## CoZn2Rb3F9 in #164
r²SCAN+U results
number of 2p electrons per fluorine atom in filled states: 5.8
centroid of the occupied F 2p PDOS (E_VBM = 0): -3.22 eV

## fcc Cu(111) deposited on orthorhombic LaAsTe(101)
r²SCAN+rVV10 with HSE06 band edges results
remark: this method failed a lab check: a barrier's change between two metals on one substrate
n-type Schottky barrier: 0.130 eV